First-principles data

According to sX-LDA, a Ga₃AlBAs₅(100) slab in Imm2 (7.7 Å film) has an E_vac − E_VBM of 5.3 eV.

At the r²SCAN level, MgCu₅ in C2/m shows a bandwidth of hyperbolic dispersion of 0.00 eV and an interband ε2 averaged over 800–2500 nm of 14.

According to r²SCAN, BaLaCdTaO6 in Cm has a mean atomic volume of 14 A^3/atom.

At the r²SCAN+rVV10 level, C₁₈H₁₂FNO₃ in P1̄ shows an n-type DOS effective mass of 8.6 m₀, an effective density of states in the conduction band at 300 K of 6.4e+20 cm^-3, a gap to the next-higher conduction band of 0.20 eV, an effective mass of a hole (m*h) of 11 m₀, a valence-band density-of-states effective mass of 7.7 m₀ and a valence band effective density of states Nv at 300 K of 5.3e+20 cm^-3.

At the r²SCAN+rVV10 level, δ-NbN(100) deposited on cubic SrSe(100) shows a smallest cross-interface atomic separation of 3.05 angstrom and an interface dipole Δ of 0.643 eV.

According to HSEsol, Pt₂CoPdNi₄Si₄ in Fmm2 has a calculated band gap of 0.0 eV.

At the PET-OMAD-S+D3(BJ) (machine-learned potential) level, CsYCdCl₆ in P312 shows a bulk modulus B of 15 GPa.

At the r²SCAN+rVV10 level, Cd₅Te₄S in R3m shows a bandgap pressure coefficient αP of 22.5 meV/GPa, a calculated band gap volume deformation potential of -1.01 eV, a calculated dE_g^dir/d ln V of -1.01 eV and an inverse volume compressibility of 45.1 GPa.

According to optB88-vdW, KTaO3 in Pm-3m has a bulk modulus B of 197 GPa. As measured, KTaO3 (Pm-3m) has a bulk modulus of 235 GPa (cubic perovskite, adiabatic).

At the r²SCAN level, Y2GeO5 in C2/c (at 600 K) shows a κ_lat (a axis) of 2.0 W m-1 K-1, a lattice thermal conductivity along the b axis of 2.0 W m-1 K-1 and a κL,c of 1.9 W m-1 K-1.

At the r²SCAN+U level, FeTiIrO₆ in P3̄1c shows an orbital-resolved DOS at EF for Fe 3d (eV⁻¹ per Fe atom) of 0.042, an orbital-resolved DOS at EF for Ti 3d (eV⁻¹ per Ti atom) of 0.098, an orbital-resolved DOS at EF for Ir 5d (eV⁻¹ per Ir atom) of 1.37 and an orbital-resolved DOS at EF for O 2p (eV⁻¹ per O atom) of 0.20.

At the r²SCAN level, SrRhN in P4₂/mmc shows a N-site Vzz of -4.84 ×10²¹ V/m², an asymmetry parameter η of the N EFG tensor of 0.03, a N quadrupolar coupling magnitude of 2.39 MHz and a highest ν_NQR(N) of 1.81 MHz.